Calculated properties

| formula | space group | functional | remark | result |
|---|---|---|---|---|
| Cr$_4$WC$_4$N | R$\bar{3}$m, No. 166 | rSCAN | another spin order may be lower | total magnetic moment 8.96 μB per formula unit |
| diiron silicide | P$\bar{6}$2m, No. 189 | WC | - | net magnetic moment per f.u. 3.82 Bohr magnetons |